Computed values

When TaCoAl in Imma is calculated with HSE06 (remark: without LO-TO splitting), the highest zone-center phonon frequency is 519 cm⁻¹.

When Fe<sub>2</sub>Ni<sub>5</sub>Pd<sub>5</sub> in #51 (2/2 SL) is calculated with r2SCAN, the density of states within about 0.4 eV of the Fermi level is 0.760 states/eV per atom, the spin polarisation near the Fermi level is -61.74 % and the largest spin moment on one atom is 3.395 μB.

We ran r2SCAN + SOC on Ba<sub>3</sub>Bi(BO<sub>3</sub>)<sub>3</sub> in #148 and found that its valence spin splitting is 0.00 meV, its valence spin splitting coefficient α is 0.00 eV Å, its conduction spin splitting is 0.00 meV and its conduction spin splitting coefficient α is 0.00 eV Å.

When Ti<sub>2</sub>Ta<sub>3</sub>W in #2 is calculated with r2SCAN, the net magnetic moment is 0.00 μB per atom.